Computed values

CaIrO3 (space group Cmcm) was studied in DFT (r2SCAN), where its elastic stiffness coefficient c33 equals 363 GPa, its elastic stiffness coefficient c44 equals 67.7 GPa and its elastic stiffness coefficient c66 equals 80.2 GPa.
nickel tungstate (space group No. 13) (+1.5% biaxial strain in the (010) plane) was studied in DFT (r2SCAN) (remark: not the ground state), where its lowest q = 0 optical phonon frequency ν_opt (minus sign if imaginary) equals 91.79 1/cm.